{"compound": "A15 Mo3Pt", "space_group": "Pm-3n", "method": "DFT (r2SCAN)", "ratio of the second-largest to the largest principal plasma energy": 1, "fraction of incident solar radiation absorbed by a flat surface [%]": 30, "visible light transmittance of a film 200 nm thick [%]": 0.00, "negative of the ratio of the real to the imaginary part of the permittivity at 555 nm": 0.32, "reflectivity at 555 nm [%]": 69, "absolute reflectance anisotropy between polarizations at 555 nm [points]": 0}
{"compound": "MnRh2Zn6", "space_group": "C2/m", "method": "DFT (r2SCAN)", "plasma frequency [eV]": 3.83, "root-mean-square Fermi velocity [×10⁵ m/s]": 5.21, "interconnect figure of merit ρλ [×10⁻¹⁶ Ω m²]": 18.5, "minimum plasma frequency [eV]": 3.22, "plasma frequency along the direction where it is highest [eV]": 4.70, "resistivity × MFP along the best axis [×10⁻¹⁶ Ω m²]": 12.7}
{"compound": "Mn2YBiO6", "space_group": "R3", "system": "on the lattice of Mg2YBiO6", "method": "PET-OMat-S (machine-learned potential)", "minimum optical phonon frequency ω_min at the Γ point (imaginary modes negative) [cm^-1]": 111.9}
{"compound": "Ca(SCN)2", "space_group": "C2/c", "system": "H_i defect", "method": "hybrid DFT (HSE06)", "(+/-) transition level above the valence band [eV]": 2.21, "(+/-) transition level below the conduction band [eV]": 2.39}
{"compound": "I4/m Hf5Te4(110) on C2/m NbAs2(20-1)", "method": "r2SCAN+rVV10", "work of separation [J/m²]": 1.42, "minimum interfacial distance [angstrom]": 2.59, "work function of Hf5Te4 minus that of NbAs2 [eV]": -1.58}
{"compound": "V2Ni9Pt", "space_group": "P4/mmm", "method": "DFT (r2SCAN)", "V 3d projected DOS at the Fermi level (states/eV per V atom)": 0.60, "Ni 3d projected DOS at the Fermi level (states/eV per Ni atom)": 0.36, "Pt 5d projected DOS at the Fermi level (states/eV per Pt atom)": 0.63}
{"compound": "TiTa2O6", "space_group": "P42/mnm", "method": "r2SCAN+U and HSE06", "optical permittivity ε_opt": 7.93, "ionic permittivity": 25.7, "RI": 2.82, "birefringence": 0.748, "reflectance R (hν < Eg)": 0.227, "electronic dipole polarizability [Å³ per formula unit]": 17.7}
{"compound": "CaCuP2", "space_group": "Cmcm", "method": "DFT (r2SCAN)", "bulk modulus [GPa]": 86}